Calculated properties

- PdAuPb2 (space group P-3m1): PET-OMAD, harmonic, at constant volume, on a structure that the potential relaxed and DFT didn't harmonic heat capacity at 298 K by a learned potential 98.4 J/(mol K)